r2SCAN with HSE06 band edges run on LiNbO3-type TaLiO₃, arsenic interstitial, under the most favorable growth conditions for the defect finished: formation energy with Fermi level at valence band top (charge -2) = 15.34 eV, formation energy with Fermi level at valence band top (charge -3) = 19.32 eV
HSE06 run on monoclinic In₂Si₂O₇ (space group C2/m, no. 12), nitrogen dopant on an oxygen site, 8j site at (0.23, 0.16, 0.22) finished: transition level above valence band (+3/+2) = 1.11 eV, transition level below conduction band (+3/+2) = 3.61 eV, transition level above valence band (0/-1) = 2.86 eV, transition level below conduction band (0/-1) = 1.85 eV
r2SCAN+rVV10 shifted to the HSE06 gap run on triclinic C₂₄H₁₂B₂N₄O₄ (space group P1̄, no. 2) finished: refractive index at long wavelengths = 2.14, electronic permittivity = 4.56, refractive index at 589 nm = 3.22, birefringence at long wavelengths = 1.075, birefringence at 589 nm = 3.318, onset of direct absorption at 1 per μm = 1.49 eV
r2SCAN+U run on monoclinic CoNaCs₂F₆ (space group C2/m, no. 12) finished: energy above hull = 0.0 meV/atom, density = 4.52 g/cm³
LDA run on monoclinic C₂Cl₄S₂ (space group P2₁/c, no. 14) finished: lowest optical phonon at the zone centre (negative if imaginary) = 11.77 cm⁻¹
r2SCAN run on Zr2ON2 (space group P1) finished: electron density of states mass = 0.71 m_e, effective density of conduction states at 300 K = 1.5e+19 per cm³, distance to the next conduction band = 0.54 eV, hole mass = 2.0 m_e, hole density of states mass = 3.5 m_e, effective density of valence states at 300 K = 1.6e+20 per cm³
HSE06+BSE run on α-quartz GeO2 (space group P3121) finished: binding energy of the lowest direct exciton = 0.770 eV, energy of the lowest bright exciton = 4.854 eV, refractive index at 589 nm with excitons = 1.773 [observed: refractive index = 1.735 (quartz)]
r2SCAN run on cubic SnScBa₂O₆ (space group Fm3̄m, no. 225) finished: plasma frequency = 1.64 eV, rms Fermi velocity = 1.56 ×10⁵ m/s, resistivity times mean free path = 31.8 ×10⁻¹⁶ Ω m², spin polarisation of current = -100 %
r2SCAN run on Sc2ZrOs3Si3 (space group Amm2) finished: quadrupole coupling size (Zr) = 11.0 MHz, highest NQR line (Zr) = 2.99 MHz
r2SCAN run on Si(111) covered by Zr₃Si₂, with C segregated at the interface finished: interface energy = 0.54 J/m²
vdW-DF3-opt2 run on cubic GaCoGe (space group F4̄3m, no. 216) finished: density of states within about 0.2 eV of the Fermi level = 0.672 states/eV per atom, mean Fermi velocity = 5.806 10⁵ m/s
Boltzmann equation in r2SCAN run on monoclinic AlYSi₂O₄N₂ (space group C2/c, no. 15), temperature: 300 finished: mean lattice thermal conductivity in r2SCAN at 300 K = 10.9 W/(m K), lattice thermal conductivity in its worst direction at 300 K by the Boltzmann equation in r2SCAN = 9.57 W/(m K), ratio of the best direction's lattice thermal conductivity to the worst's at 300 K by the Boltzmann equation in r2SCAN = 1.41, mean width of the phonons, as a share of their frequency, at 300 K by the Boltzmann equation in r2SCAN = 1.17 %, share of the lattice thermal conductivity that is tunnelling between modes at 300 K by the Boltzmann equation in r2SCAN = 5.15 %
r2SCAN run on orthorhombic CrCeB₄ (space group Pbam, no. 55) finished: formation energy = -0.59 eV per atom
r2SCAN run on KLi2Ga2Ge2 (space group R-3m) finished: mean Bader basin volume (K) = 22.8 Å³, mean Bader basin volume (Li) = 3.5 Å³, mean Bader basin volume (Ga) = 23.5 Å³, mean Bader basin volume (Ge) = 33.5 Å³
HSE12s run on rhombohedral SnAg₅ (space group R32, no. 155), (101̄0) biaxial strain, ε_∥ = +3.6%, ε_⊥ = 0 finished: theoretical band gap = 0.00 eV
r2SCAN run on IrPdZnIn (space group Pmmm) finished: formation energy = -0.35 eV per atom
r2SCAN+rVV10 run on a-Se₀.₆₄Ge₀.₁₉Sb₀.₁₇ (remark: a learned potential made the glass) finished: mean Born charge (Ge) = 2.47 e, mean Born charge (Sb) = 2.58 e, mean Born charge (Se) = -1.42 e
r2SCAN run on orthorhombic Pd₂Ru₃Nb₃ (space group Pmmm, no. 47) finished: bulk modulus = 239 GPa
r2SCAN run on monoclinic Au₆MnTi (space group C2/m, no. 12) finished: elastic constant (C46) = 8.1 GPa
r2SCAN shifted to the HSE06 gap run on monoclinic PuYBa₂O₆ (space group C2/m, no. 12) finished: refractive index at long wavelengths = 2.01, electronic permittivity = 4.02, refractive index at 589 nm = 2.05, birefringence at long wavelengths = 0.016, birefringence at 589 nm = 0.016, Abbe number = 33
r2SCAN run on orthorhombic SrBr₂·H₂O (space group Pnma, no. 62) finished: mean phonon frequency (Sr) = 98 cm-1, mean phonon frequency (O) = 394 cm-1, mean phonon frequency (H) = 1625 cm-1, mean phonon frequency (Br) = 89 cm-1
r2SCAN run on Ba2CaB6O12 (space group R-3), neutral Ca vacancy, Ca-rich finished: change of net moment = 0.0 μB
r2SCAN + SOC run on orthorhombic Bi₂ZnCa₂ (space group Cmc2₁, no. 36), holes (remark: The undoped crystal's own electrons and holes change the coefficient by 10 μV/K or more up to 10¹⁹ per cm³ at 300 K, up to 10²⁰ at 600 K and up to 10²⁰ at 900 K, and the second set's often at heavier doping and lower temperature too. Those values, of which some even have their sign reversed, hang on the overlap, and on giving electrons and holes the same relaxation time. r2SCAN can close a real gap. HSE06 gives these bands no gap) finished: highest power factor over relaxation time (300 K) = 1.8 ×10¹⁰ W/(m K² s), highest power factor over relaxation time (600 K) = 6.2 ×10¹⁰ W/(m K² s), highest power factor over relaxation time (900 K) = 12 ×10¹⁰ W/(m K² s)
r2SCAN run on rhombohedral Ga₄PtPd₃ (space group R3, no. 146) finished: elastic constant (C15) = 0.9 GPa